At the r2SCAN with spin–orbit coupling level, p-type transport in PtPd3S4 [P42/m] (remark: The undoped crystal's own electrons and holes change the coefficient by 10 μV/K or more up to 10¹⁹ per cm³ at 300 K, up to 10²⁰ at 600 K and up to 10²⁰ at 900 K, and the second set's often at heavier doping and lower temperature too. Those values, of which some even have their sign reversed, hang on the gap, and on giving electrons and holes the same relaxation time. r2SCAN usually makes a gap too narrow. HSE06 gives these bands a gap of 0.76 eV) shows a highest power factor over relaxation time (300 K) of 14 ×10¹⁰ W/(m K² s), a highest power factor over relaxation time (600 K) of 23 ×10¹⁰ W/(m K² s) and a highest power factor over relaxation time (900 K) of 23 ×10¹⁰ W/(m K² s).
According to r2SCAN with spin–orbit coupling, p-type transport in δ-strontium metasilicate has a highest power factor over relaxation time (300 K) of 9.8 ×10¹⁰ W/(m K² s), a highest power factor over relaxation time (600 K) of 9.0 ×10¹⁰ W/(m K² s) and a highest power factor over relaxation time (900 K) of 7.7 ×10¹⁰ W/(m K² s).